InBi2Se4I (space group R3m, rhombohedral) was studied in r2SCAN+rVV10, where its ρ_calc equals 6.79 g/cm^3, its energy relative to competing phases equals 17 meV atom⁻¹ and its E_coh per atom equals 3.02 eV atom⁻¹.

Within r²SCAN, TaRu2Ti (space group P4/mmm, tetragonal) is found to have a mean atomic volume of 15.1 Å³/atom.

Within GGA-PBEsol, LaCuO3 (space group R-3c) (wavelength: 633, thickness: 10) is found to have a lowest plasma energy E_p over electric-field directions of 3.98 eV, an E_p,mid/E_p,max of the three principal plasma energies of 0.97, an optical reflectance for 633 nm light of 46 %, a −ε_1/ε_2 at 633 nm of 0.43, a L* value of 68 and an a* (CIE 1976 L*a*b*) of 2.

Within r2SCAN+rVV10, FeCaO2Br (space group P4/nmm, tetragonal) is found to have a ρ_calc of 4.11 g/cm^3 and an E_coh per atom of 4.92 eV atom⁻¹.